Compound	Symmetry	System	Functional	Result	lab value
BeFe2O4	No. 62	-	r²SCAN	largest local moment 3.86 Bohr magnetons; Js 0.00 T; energetic preference for ferromagnetism over the lowest-lying alternative ordering -222 meV per magnetic atom	-
Sr3Sc2Ge3O12	Ia-3d	-	r²SCAN	ΔHf -2.90 eV atom⁻¹	-
HgIn2S4	Pmm2	-	r²SCAN	calculated density 5.05 g/cc; energy above the lowest-energy combination of other phases 84 meV atom⁻¹; atomization energy per atom 3.00 eV atom⁻¹	HgIn2S4 (spinel, Fd-3m): density 5.815 g/cm³ (X-ray density)
L21 Pd2TiIn	-	-	r²SCAN	ΔHf -0.62 eV atom⁻¹	-
LiRh4SbAs2	P4/mmm	-	r²SCAN	calculated density 8.27 g/cc; energy above the lowest-energy combination of other phases 53 meV atom⁻¹; atomization energy per atom 4.49 eV atom⁻¹; Fermi-level density of states 0.22 per eV per atom	-
Pb4SnSe5	No. 166	-	r²SCAN+rVV10	modulus of rigidity 31 GPa; Young modulus 78 GPa	-
SiB2O5	No. 5	-	diffusion Monte Carlo on cohesion (with LDA's fixed nodes, against r²SCAN)	change in cohesive energy on going from DFT to diffusion QMC -0.02 eV atom⁻¹	-
IrSb	No. 194	compare: mixture	LDA	volume V calculated within the local density approximation (LDA) 18.96 Å3/atom; energy of formation ΔEf (DFT-LDA) -0.174 eV atom⁻¹	-
KC2N3	No. 146	-	r²SCAN+rVV10	modulus of rigidity 34 GPa; Young modulus 87 GPa	-
YMoBO6	P21	-	HSE06	theoretical minimum direct energy gap 4.91 eV	-
SnGeH	-	sheet, with Cl for the outermost H	PBE+SOC	CBM depth below vacuum 6.01 eV	-
NaAg2SbS4	No. 23	-	HSE06	theoretical minimum direct energy gap 1.37 eV	-
KMnCrF6	No. 216	-	r²SCAN	calculated density 3.36 g/cc; energy above the lowest-energy combination of other phases -10 meV atom⁻¹; atomization energy per atom 4.50 eV atom⁻¹	KMnCrF6 (tetragonal): density 3.43 g/cm³ (pycnometry)
BeCH4Br2	Aem2	-	r²SCAN+D3	net magnetization 0.00 Bohr magnetons per atom	-
TiRh3H	No. 221	-	r²SCAN	calculated density 10.22 g/cc; energy above the lowest-energy combination of other phases -13 meV atom⁻¹; atomization energy per atom 5.24 eV atom⁻¹; Fermi-level density of states 0.40 per eV per atom	-
LaIn(BO3)2	R-3	-	r²SCAN+U	theoretical minimum direct energy gap 5.22 eV	-